Computed values

Li2MgC (space group Fm-3m) was studied in r2SCAN, where its volume of the unit cell (16 atoms) equals 159.2 Å³ and its volume per atom equals 9.950 Å³.
Within r2SCAN, potassium copper manganese sulfide (KCuMnS2) (space group No. 131) is found to have a conventional cell volume of 203.7 Å³, a number of atoms in the cell of 10 and a volume per atom of 20.37 Å³.
neodymium copper sulfide (NdCu3S3) (space group No. 162) was studied in r2SCAN, where its unit cell volume equals 256.2 Å³ and its number of atoms in the cell equals 14.
Ga5NAs4 (space group I-4) was studied in GFN1-xTB (tight binding), where its volume of the unit cell (20 atoms) equals 424.1 Å³.
Zr4SeS3 (space group I4mm) was studied in MACE-MPA-0 (machine-learned potential), where its unit-cell volume equals 303.6 Å³ and its number of atoms in the cell equals 16.
AgNbO3 (space group Pbcm) was studied in vdW-DF2, where its cell volume V (Z = 8) equals 533.6 Å³.
Ta2AlSi2 (space group P4/mbm) was studied in r2SCAN, where its unit cell volume equals 149.4 Å³, its number of formula units Z equals 2 and its volume per atom equals 14.94 Å³.
CrSO4·3H2O (space group Cc) was studied in r²SCAN+U, where its unit cell volume (60 atoms) equals 556.8 Å³.
rubidium fluoride (RbF) (space group No. 63) was studied in rev-vdW-DF2, where its unit cell volume (Z = 4) equals 168.6 Å³.
Within r2SCAN, Sc2SiGe (space group No. 6) is found to have a unit cell volume of 74.19 Å³, a number of formula units Z of 1 and a volume per atom of 18.55 Å³.
Within PBE, ordered Na0.75Li0.25F (space group No. 221) is found to have a conventional cell volume of 96.45 Å³, a number of atoms in the cell of 8 and a volume per atom of 12.06 Å³.
zircon-type holmium(III) phosphate was studied in vdW-DF3-opt2, where its volume of the unit cell (Z = 4) equals 283.7 Å³ and its volume per atom equals 11.82 Å³.
Within optB86b-vdW, Hf2SnS2Se4 (space group No. 156) is found to have a unit-cell volume of 219.1 Å³ and a number of formula units Z of 1.
Within PBEsol, ordered ScTe0.5Se1.5 (space group No. 1) is found to have a unit cell volume (12 atoms) of 296.2 Å³.
Within PBEsol, the Ta-Mo compound TaMo3 (space group No. 225) is found to have a unit cell volume (Z = 4) of 253.2 Å³ and a volume per atom of 15.82 Å³.
sodium barium tin bromide (Na2BaSnBr6) (space group No. 146) was studied in r²SCAN+SOC, where its volume of the unit cell (hexagonal axes) equals 1033 Å³ and its number of formula units Z equals 3.
OCl2 (space group No. 141) was studied in vdW-DF2, where its conventional cell volume (Z = 8) equals 525.4 Å³ and its volume per atom equals 21.89 Å³.
Within PBEsol, the Ag-Ni compound AgNi (space group No. 123) is found to have a unit cell volume of 26.90 Å³ and a number of atoms in the cell of 2.
Within PBE+D3(BJ), lithium chloride (LiCl) (space group No. 186) is found to have a unit cell volume (Z = 2) of 79.23 Å³.
Within optB86b-vdW, layered lithium cobalt dioxide (space group No. 166) is found to have a conventional cell volume (hexagonal axes) of 96.24 Å³ and a number of formula units Z of 3.
Within LDA, CdZnO2 (space group P-4m2) is found to have a cell volume (4 atoms) of 53.62 Å³.
wurtzite BeSe (space group P63mc) was studied in PET-OMat-S (machine-learned potential), where its volume of the unit cell equals 69.56 Å³, its number of formula units Z equals 2 and its volume per atom equals 17.39 Å³.
Within PET-MAD-S 1.6 (machine-learned potential), magnesium cadmium fluoride (Mg3CdF8) (space group No. 221) is found to have a unit cell volume of 128.8 Å³ and a number of formula units Z of 1.
potassium hafnium titanium sulfide (K4HfTi3S8) (space group No. 166) was studied in PET-MAD-S 1.6 (machine-learned potential), where its volume of the unit cell (hexagonal axes) equals 1003 Å³, its number of formula units Z equals 3 and its volume per atom equals 20.90 Å³.
Within rev-vdW-DF2, GaAlAsSb (space group No. 25) is found to have a cell volume V of 105.6 Å³ and a number of formula units Z of 1.
calcium chromium fluoride (CaCr2F10) (space group No. 5) was studied in PBE+U, where its unit cell volume equals 405.3 Å³, its number of formula units Z equals 2 and its volume per atom equals 15.59 Å³.
Within r²SCAN+rVV10, magnesium mercury sulfide (Mg2HgS3) (space group No. 43) is found to have a cell volume of 2243 Å³ and a number of formula units Z of 16.
Within HSE06, barium magnesium selenide (Ba4MgSe5) (space group No. 166) is found to have a volume of the unit cell (hexagonal axes, 30 atoms) of 986.9 Å³.
Within PBEsol, ordered Ga2Se1.5Te1.5 (space group No. 6) is found to have a volume of the conventional unit cell of 560.7 Å³, a number of atoms in the cell of 20 and a volume per atom of 28.03 Å³.
diplutonium trioxide (Pu2O3) (space group No. 164) was studied in r2SCAN, where its cell volume V equals 73.29 Å³ and its number of formula units Z equals 1.
TiNbGeSi3 (space group No. 5) was studied in PBEsol, where its cell volume equals 173.7 Å³, its number of formula units Z equals 2 and its volume per atom equals 14.48 Å³.
francium nickel hydride (FrNiH) (space group No. 63) was studied in PET-MAD-S 1.6 (machine-learned potential), where its unit cell volume (12 atoms) equals 295.4 Å³.